First-principles data

Formula	Space group	Method	Result
chalcopyrite copper gallium diselenide	-	LAK	conventional cell volume 367.8 Å³; number of atoms in the cell 16
HfZrTiNi2Pd2As4	Pm	r2SCAN	unit-cell volume (11 atoms) 181.5 Å³